First-principles data

As₂CuK₅ (#166) was studied in PBEsol, where its conventional cell volume (hexagonal axes, 24 atoms) equals 724.7 Å³.
Within r²SCAN, HfTiPbN (P-6m2) is found to have a unit cell volume of 130.6 Å³, a number of atoms in the cell of 8 and a volume per atom of 16.32 Å³.
Within MACE-MPA-0 (machine-learned potential), O₄RuTi (#31) is found to have a volume of the conventional unit cell of 130.6 Å³ and a number of atoms in the cell of 12.
α-beryllium chloride (#72) was studied in r2SCAN+rVV10, where its unit cell volume equals 260.0 Å³ and its number of atoms in the cell equals 12.